DFT results

Formula, Symmetry, Case, Functional, Remark, r2SCAN activation energy for H2O dissociation from the gas phase [eV]
TlHf2S4, P21/m, (101) slab, r2SCAN, "on the S side of (101), with the saddle 0.16 eV below the gas", 0.00